Calculated properties

crystal, space group, functional, remark, result
triclinic MnVP2O8, P1, r2SCAN+U, -, stiffness coefficient c11 208 GPa; stiffness coefficient c12 102 GPa; stiffness coefficient c13 107 GPa; stiffness coefficient c22 235 GPa; stiffness coefficient c23 92.5 GPa; stiffness coefficient c33 199 GPa
bismoclite (bismuth oxychloride), -, r2SCAN+rVV10, -, stiffness coefficient c11 144 GPa; stiffness coefficient c12 74.6 GPa; stiffness coefficient c13 37.3 GPa; stiffness coefficient c33 54.6 GPa; stiffness coefficient c44 28.3 GPa; stiffness coefficient c66 66.5 GPa
CaBiO3, P21/c, DFT-r2SCAN, -, stiffness coefficient c11 195 GPa; stiffness coefficient c12 97.8 GPa; stiffness coefficient c13 73.5 GPa; stiffness coefficient c22 237 GPa; stiffness coefficient c23 77.0 GPa; stiffness coefficient c33 194 GPa
monoclinic Y4GeTe4, C2/m, r2SCAN+rVV10, -, stiffness coefficient c46 -4.6 GPa
triclinic FeAl2P3O12, P1, r2SCAN+U, -, stiffness coefficient c11 37.0 GPa; stiffness coefficient c12 -2.6 GPa; stiffness coefficient c13 3.3 GPa; stiffness coefficient c22 32.0 GPa; stiffness coefficient c23 -2.6 GPa; stiffness coefficient c33 36.7 GPa
monoclinic Ti5MnN6, C2/m, DFT-r2SCAN, -, stiffness coefficient c46 8.4 GPa
NaYNiWO6, P21, r2SCAN+U, -, stiffness coefficient c46 -0.4 GPa
triclinic C12H22N10O8, P-1, r2SCAN+rVV10, -, stiffness coefficient c11 40.2 GPa; stiffness coefficient c12 21.4 GPa; stiffness coefficient c13 20.8 GPa; stiffness coefficient c22 23.2 GPa; stiffness coefficient c23 13.3 GPa; stiffness coefficient c33 56.3 GPa
Y6SbP2Te3, C2/m, r2SCAN+rVV10, -, stiffness coefficient c11 157 GPa; stiffness coefficient c12 24.4 GPa; stiffness coefficient c13 33.2 GPa; stiffness coefficient c22 134 GPa; stiffness coefficient c23 61.8 GPa; stiffness coefficient c33 124 GPa
triclinic PdVNb, P-1, DFT-r2SCAN, -, stiffness coefficient c44 65.0 GPa; stiffness coefficient c55 48.9 GPa; stiffness coefficient c66 38.7 GPa; stiffness coefficient c14 -2.4 GPa; stiffness coefficient c15 6.1 GPa; stiffness coefficient c16 -0.3 GPa
Pd2Pt8Zn, C2/m, DFT-r2SCAN, -, stiffness coefficient c11 321 GPa; stiffness coefficient c12 216 GPa; stiffness coefficient c13 182 GPa; stiffness coefficient c22 308 GPa; stiffness coefficient c23 212 GPa; stiffness coefficient c33 330 GPa
hexagonal SnPtLu, P-62m, DFT-r2SCAN, -, stiffness coefficient c11 214 GPa; stiffness coefficient c12 85.9 GPa; stiffness coefficient c13 94.5 GPa; stiffness coefficient c33 166 GPa; stiffness coefficient c44 71.9 GPa
orthorhombic InBaAsO, Pmc21, r2SCAN+rVV10, elastically unstable, stiffness coefficient c11 90.9 GPa; stiffness coefficient c12 46.8 GPa; stiffness coefficient c13 11.8 GPa; stiffness coefficient c22 64.5 GPa; stiffness coefficient c23 24.6 GPa; stiffness coefficient c33 105 GPa
tetragonal IrNi2Fe, P4/mmm, DFT-r2SCAN, -, stiffness coefficient c11 306 GPa; stiffness coefficient c12 217 GPa; stiffness coefficient c13 180 GPa; stiffness coefficient c33 342 GPa; stiffness coefficient c44 149 GPa; stiffness coefficient c66 181 GPa
orthorhombic Au2CaSb, Pmmm, DFT-r2SCAN, -, stiffness coefficient c44 39.6 GPa; stiffness coefficient c55 18.9 GPa; stiffness coefficient c66 18.7 GPa
orthorhombic Al3AuZr3, Cmcm, DFT-r2SCAN, -, stiffness coefficient c44 78.1 GPa; stiffness coefficient c55 100 GPa; stiffness coefficient c66 75.0 GPa
tetragonal Hf2Ba3S7, I4/mmm, r2SCAN+rVV10, -, stiffness coefficient c11 147 GPa; stiffness coefficient c12 31.0 GPa; stiffness coefficient c13 35.2 GPa; stiffness coefficient c33 129 GPa; stiffness coefficient c44 26.6 GPa; stiffness coefficient c66 33.9 GPa
tetragonal AlFe2, I41/amd, DFT-r2SCAN, elastically unstable, stiffness coefficient c11 145 GPa; stiffness coefficient c12 166 GPa; stiffness coefficient c13 125 GPa; stiffness coefficient c33 176 GPa; stiffness coefficient c44 107 GPa; stiffness coefficient c66 143 GPa
monoclinic Hg3Se2Br2, C2/m, r2SCAN+rVV10, -, stiffness coefficient c46 0.6 GPa
triclinic VTaCa2O6, P-1, r2SCAN+U, -, stiffness coefficient c11 289 GPa; stiffness coefficient c12 120 GPa; stiffness coefficient c13 122 GPa; stiffness coefficient c22 297 GPa; stiffness coefficient c23 119 GPa; stiffness coefficient c33 317 GPa
Ta4Au, Fmmm, DFT-r2SCAN, -, stiffness coefficient c11 248 GPa; stiffness coefficient c12 168 GPa; stiffness coefficient c13 181 GPa; stiffness coefficient c22 243 GPa; stiffness coefficient c23 158 GPa; stiffness coefficient c33 301 GPa
Pd4Ag2Au3, C2/m, DFT-r2SCAN, -, stiffness coefficient c44 67.2 GPa; stiffness coefficient c55 58.0 GPa; stiffness coefficient c66 61.8 GPa; stiffness coefficient c15 3.0 GPa; stiffness coefficient c25 -2.1 GPa; stiffness coefficient c35 4.3 GPa
orthorhombic AuTiZr2, Ama2, DFT-r2SCAN, -, stiffness coefficient c44 79.0 GPa; stiffness coefficient c55 50.5 GPa; stiffness coefficient c66 51.7 GPa
monoclinic Sn3Rh2Y2, C2/m, DFT-r2SCAN, -, stiffness coefficient c46 -6.7 GPa